DFT results

| Formula | Symmetry | System | Functional | Result |
|---|---|---|---|---|
| La2Ge3 | Immm | - | r2SCAN | energy above hull 65 meV/atom; cohesive energy 4.71 eV/atom; states at Fermi level 0.32 per eV per atom; unenhanced Sommerfeld coefficient 3.75 mJ/(mol K²); density 6.54 g/cm³ |
| Co (cobalt metal) | P6/mmm, no. 191 | (10-10) face, 11.2 Å thick film | PBEsol+DMFT | electronic heat capacity coefficient γ 25.15 mJ/(mol K²) |